First-principles data

## Mg3Zr2TiN6 (space group C2/m, No. 12)
DFT (r2SCAN) results
formation energy relative to the convex hull: 31 meV per atom
cohesive energy: 5.72 eV/atom
ρ: 4.90 g/cm³

## SrCa6O(PO4)4 (space group R-3m, No. 166)
DFT (r2SCAN) results
formation energy relative to the convex hull: 0.0 meV per atom
cohesive energy: 5.87 eV/atom
ρ: 3.36 g/cm³

## Ba2BiPuO6 (space group C2/m, No. 12)
r2SCAN+U results
formation energy relative to the convex hull: 0.0 meV per atom
ρ: 8.07 g/cm³

## LiInGeO4 (space group Pnma, No. 62)
DFT (r2SCAN) results
formation energy relative to the convex hull: 0.0 meV per atom
cohesive energy: 4.72 eV/atom
ρ: 5.25 g/cm³

## CsZnPO4 (space group Pnma, No. 62)
DFT (r2SCAN) results
formation energy relative to the convex hull: 15 meV per atom
cohesive energy: 4.72 eV/atom
ρ: 4.12 g/cm³

## HoP5O14 (space group C2/c, No. 15)
DFT (r2SCAN) results
remark: 4f levels left out
formation energy relative to the convex hull: 0.0 meV per atom
ρ: 3.54 g/cm³

## NbTeI3 (space group P2/c)
r2SCAN+rVV10 results
formation energy relative to the convex hull: 0.0 meV per atom
cohesive energy: 3.28 eV/atom
ρ: 5.59 g/cm³
ΔH_f (incl. SOC): -0.543 eV/atom

## SrCrSeO6 (space group C2)
DFT (r2SCAN) results
formation energy relative to the convex hull: 125 meV per atom
cohesive energy: 4.60 eV/atom
ρ: 4.58 g/cm³

## SrGeO3 (space group Pm-3m, No. 221)
DFT (r2SCAN) results
formation energy relative to the convex hull: 84 meV per atom
cohesive energy: 5.28 eV/atom
ρ: 6.29 g/cm³
expt.: SrGeO3 (triclinic, P-1): density = 4.47 g/cm³ (direct density measurement)

## Tl3Bi3TiSe8 (space group R-3m, No. 166)
r2SCAN+rVV10 results
formation energy relative to the convex hull: 40 meV per atom
cohesive energy: 3.37 eV/atom
ρ: 7.13 g/cm³
ΔH_f (incl. SOC): -0.541 eV/atom

## Rb2NaUI6 (space group P21/c, No. 14)
r2SCAN+U results
formation energy relative to the convex hull: 8 meV per atom
ρ: 4.39 g/cm³

## LaCuTa2O7Cl (space group P4/mmm, No. 123)
r2SCAN+U results
formation energy relative to the convex hull: 52 meV per atom
ρ: 6.72 g/cm³
ΔH_f (incl. SOC): -2.863 eV/atom

## Cs2K12Se7 (space group P-6, No. 174)
r2SCAN+rVV10 results
formation energy relative to the convex hull: 15 meV per atom
cohesive energy: 2.79 eV/atom
ρ: 2.89 g/cm³

## Y2GaSbO7 (space group Imma, No. 74)
DFT (r2SCAN) results
formation energy relative to the convex hull: 2 meV per atom
cohesive energy: 5.87 eV/atom
ρ: 6.04 g/cm³
ΔH_f (incl. SOC): -2.816 eV/atom

## ZrSe2 (space group P21/m, No. 11)
DFT (r2SCAN) results
formation energy relative to the convex hull: 72 meV per atom
cohesive energy: 5.09 eV/atom
ρ: 5.84 g/cm³
expt.: ZrSe2 (P-3m1): cohesive energy = 5.09 eV per atom (heats of formation), density = 5.47 g/cm³

## C12H36AgBiI12N4 (space group P-1, No. 2)
r2SCAN+rVV10 results
formation energy relative to the convex hull: 63 meV per atom
cohesive energy: 3.58 eV/atom
ρ: 3.54 g/cm³
ΔH_f (incl. SOC): -0.250 eV/atom

## Y2MnSe4 (space group Fd-3m, No. 227)
r2SCAN+rVV10 results
formation energy relative to the convex hull: 20 meV per atom
cohesive energy: 5.09 eV/atom
ρ: 4.75 g/cm³

## C15H14N4O (space group P21)
r2SCAN+rVV10 results
formation energy relative to the convex hull: 270 meV per atom
cohesive energy: 5.01 eV/atom
ρ: 1.35 g/cm³

## Cu2CoF9 (space group C2/m, No. 12)
r2SCAN+U results
formation energy relative to the convex hull: 36 meV per atom
ρ: 3.75 g/cm³

## CaCdMnF6 (space group P42nm, No. 102)
r2SCAN+U results
formation energy relative to the convex hull: 47 meV per atom
ρ: 4.03 g/cm³

## Ba4Ir (space group Cmmm, No. 65)
r2SCAN+rVV10 results
formation energy relative to the convex hull: 8 meV per atom
cohesive energy: 3.47 eV/atom
ρ: 4.80 g/cm³
ΔH_f (incl. SOC): -0.147 eV/atom

## Sc2SnTe4 (space group C2/m, No. 12)
r2SCAN+rVV10 results
formation energy relative to the convex hull: 44 meV per atom
cohesive energy: 4.20 eV/atom
ρ: 5.37 g/cm³
ΔH_f (incl. SOC): -1.056 eV/atom

## AgCrF4 (space group Pmna, No. 53)
r2SCAN+U results
formation energy relative to the convex hull: 31 meV per atom
ρ: 4.96 g/cm³

## Cs2Li3GaSe4 (space group Ibam, No. 72)
r2SCAN+rVV10 results
formation energy relative to the convex hull: 0.0 meV per atom
cohesive energy: 3.42 eV/atom
ρ: 4.28 g/cm³

## Pb9O4Br10 (space group P4/n, No. 85)
r2SCAN+rVV10 results
formation energy relative to the convex hull: 0.0 meV per atom
cohesive energy: 3.54 eV/atom
ρ: 7.25 g/cm³
ΔH_f (incl. SOC): -1.081 eV/atom

## RbAlS3 (space group Cc, No. 9)
r2SCAN+rVV10 results
formation energy relative to the convex hull: 57 meV per atom
cohesive energy: 3.94 eV/atom
ρ: 2.59 g/cm³

## YPSe3S (space group P-1, No. 2)
r2SCAN+rVV10 results
formation energy relative to the convex hull: 11 meV per atom
cohesive energy: 4.22 eV/atom
ρ: 4.12 g/cm³

## Ba2SeS6 (space group P-1, No. 2)
r2SCAN+rVV10 results
formation energy relative to the convex hull: 109 meV per atom
cohesive energy: 3.91 eV/atom
ρ: 3.66 g/cm³

## ordered RbSnSb0.5P0.5 (space group P3m1, No. 156)
r2SCAN+rVV10 results
formation energy relative to the convex hull: 31 meV per atom
cohesive energy: 2.90 eV/atom
ρ: 4.50 g/cm³
ΔH_f (incl. SOC): -0.405 eV/atom

## Tl2AgIn3F12 (space group R-3m, No. 166)
DFT (r2SCAN) results
formation energy relative to the convex hull: 38 meV per atom
cohesive energy: 3.80 eV/atom
ρ: 5.80 g/cm³
ΔH_f (incl. SOC): -2.402 eV/atom

## Al2SeS2 (space group C2/m, No. 12)
r2SCAN+rVV10 results
formation energy relative to the convex hull: 50 meV per atom
cohesive energy: 4.39 eV/atom
ρ: 3.08 g/cm³

## CsNbMoO6 (space group P3)
DFT (r2SCAN) results
formation energy relative to the convex hull: 74 meV per atom
cohesive energy: 5.77 eV/atom
ρ: 4.30 g/cm³